Simulation summary

compound	space group	functional	unit cell volume (Z = 8) [Å³]	volume per atom [Å³]
tetragonal NaCuO	I4/mmm	SevenNet-l3i5 (machine-learned potential)	371.9	15.50